Compound; Symmetry; Method; Result
ordered Ba0.5Sr0.5As; Cm, #8; r²SCAN+rVV10; "plasma energy ħω_p 0.23 eV; root mean square (RMS) electron velocity on the Fermi surface 2.05 ×10⁵ m/s; minimum unscreened plasma frequency 0.17 eV; largest principal plasma frequency 0.29 eV"
LaZn4Ge3; P4/mmm; DFT-r2SCAN; "plasma energy ħω_p 4.16 eV; root mean square (RMS) electron velocity on the Fermi surface 7.58 ×10⁵ m/s; ρ0 × λ 23.2 ×10⁻¹⁶ Ω m²; minimum unscreened plasma frequency 2.42 eV; largest principal plasma frequency 4.80 eV; resistivity–mean free path product along the best axis 18.2 ×10⁻¹⁶ Ω m²"
LaAu3Ga2; C2/m, #12; DFT-r2SCAN; "plasma energy ħω_p 3.42 eV; root mean square (RMS) electron velocity on the Fermi surface 4.53 ×10⁵ m/s; ρ0 × λ 20.6 ×10⁻¹⁶ Ω m²; minimum unscreened plasma frequency 2.76 eV; largest principal plasma frequency 4.24 eV; resistivity–mean free path product along the best axis 13.6 ×10⁻¹⁶ Ω m²"
Ti3Rh5Pd; P63/mcm, #193; DFT-r2SCAN; "plasma energy ħω_p 3.03 eV; root mean square (RMS) electron velocity on the Fermi surface 2.79 ×10⁵ m/s; ρ0 × λ 16.3 ×10⁻¹⁶ Ω m²; minimum unscreened plasma frequency 2.63 eV; largest principal plasma frequency 3.70 eV; resistivity–mean free path product along the best axis 10.3 ×10⁻¹⁶ Ω m²"
ordered Sr0.75Ca0.25Au; Im-3m, #229; DFT-r2SCAN; "plasma energy ħω_p 5.82 eV; root mean square (RMS) electron velocity on the Fermi surface 7.14 ×10⁵ m/s; ρ0 × λ 11.0 ×10⁻¹⁶ Ω m²"
Sr2Zn4Ga3Si; P-4m2, #115; DFT-r2SCAN; "plasma energy ħω_p 5.38 eV; root mean square (RMS) electron velocity on the Fermi surface 8.09 ×10⁵ m/s; ρ0 × λ 14.3 ×10⁻¹⁶ Ω m²; minimum unscreened plasma frequency 3.97 eV; largest principal plasma frequency 5.96 eV; resistivity–mean free path product along the best axis 11.6 ×10⁻¹⁶ Ω m²"
Sc3FeRu2; P4/mmm, #123; DFT-r2SCAN; "plasma energy ħω_p 3.74 eV; root mean square (RMS) electron velocity on the Fermi surface 3.87 ×10⁵ m/s; ρ0 × λ 15.7 ×10⁻¹⁶ Ω m²; minimum unscreened plasma frequency 3.56 eV; largest principal plasma frequency 3.83 eV; resistivity–mean free path product along the best axis 15.1 ×10⁻¹⁶ Ω m²"
TiV5Cr6; Immm, #71; DFT-r2SCAN; "plasma energy ħω_p 4.74 eV; root mean square (RMS) electron velocity on the Fermi surface 3.37 ×10⁵ m/s; ρ0 × λ 8.68 ×10⁻¹⁶ Ω m²; minimum unscreened plasma frequency 4.20 eV; largest principal plasma frequency 5.19 eV; resistivity–mean free path product along the best axis 6.92 ×10⁻¹⁶ Ω m²"
Sr4PtAg; C2/c, #15; DFT-r2SCAN; "plasma energy ħω_p 2.45 eV; root mean square (RMS) electron velocity on the Fermi surface 3.84 ×10⁵ m/s; ρ0 × λ 33.7 ×10⁻¹⁶ Ω m²; minimum unscreened plasma frequency 1.94 eV; largest principal plasma frequency 2.75 eV; resistivity–mean free path product along the best axis 27.2 ×10⁻¹⁶ Ω m²"
Sc8MgC5; C2/m; DFT-r2SCAN; "plasma energy ħω_p 1.32 eV; root mean square (RMS) electron velocity on the Fermi surface 1.63 ×10⁵ m/s; ρ0 × λ 57.6 ×10⁻¹⁶ Ω m²; minimum unscreened plasma frequency 0.78 eV; largest principal plasma frequency 1.76 eV; resistivity–mean free path product along the best axis 37.2 ×10⁻¹⁶ Ω m²"
V6WMo2; Fmmm, #69; DFT-r2SCAN; "plasma energy ħω_p 6.84 eV; root mean square (RMS) electron velocity on the Fermi surface 4.96 ×10⁵ m/s; ρ0 × λ 5.63 ×10⁻¹⁶ Ω m²; minimum unscreened plasma frequency 6.29 eV; largest principal plasma frequency 7.47 eV; resistivity–mean free path product along the best axis 4.74 ×10⁻¹⁶ Ω m²"
Sr2Co2Ge2N; C2/m; DFT-r2SCAN; "plasma energy ħω_p 1.81 eV; root mean square (RMS) electron velocity on the Fermi surface 2.14 ×10⁵ m/s; ρ0 × λ 37.4 ×10⁻¹⁶ Ω m²; minimum unscreened plasma frequency 1.25 eV; largest principal plasma frequency 2.23 eV; resistivity–mean free path product along the best axis 24.4 ×10⁻¹⁶ Ω m²"
Pd5Ag2Sn; I4/mmm, #139; DFT-r2SCAN; "plasma energy ħω_p 3.29 eV; root mean square (RMS) electron velocity on the Fermi surface 6.42 ×10⁵ m/s; ρ0 × λ 30.9 ×10⁻¹⁶ Ω m²; minimum unscreened plasma frequency 3.26 eV; largest principal plasma frequency 3.35 eV; resistivity–mean free path product along the best axis 30.8 ×10⁻¹⁶ Ω m²"
TiNiSi-type TiPtGe; -; DFT-r2SCAN; "plasma energy ħω_p 0.89 eV; root mean square (RMS) electron velocity on the Fermi surface 2.14 ×10⁵ m/s; ρ0 × λ 140 ×10⁻¹⁶ Ω m²; minimum unscreened plasma frequency 0.78 eV; largest principal plasma frequency 0.97 eV; resistivity–mean free path product along the best axis 119 ×10⁻¹⁶ Ω m²"
SrRuIrSi2; I-4m2, #119; DFT-r2SCAN; "plasma energy ħω_p 3.96 eV; root mean square (RMS) electron velocity on the Fermi surface 5.26 ×10⁵ m/s; ρ0 × λ 16.8 ×10⁻¹⁶ Ω m²; minimum unscreened plasma frequency 3.45 eV; largest principal plasma frequency 4.82 eV; resistivity–mean free path product along the best axis 12.0 ×10⁻¹⁶ Ω m²"
Zr3Se2; I4/mmm, #139; r²SCAN+rVV10; "plasma energy ħω_p 3.44 eV; root mean square (RMS) electron velocity on the Fermi surface 5.29 ×10⁵ m/s; ρ0 × λ 23.9 ×10⁻¹⁶ Ω m²; minimum unscreened plasma frequency 0.86 eV; largest principal plasma frequency 4.17 eV; resistivity–mean free path product along the best axis 16.3 ×10⁻¹⁶ Ω m²"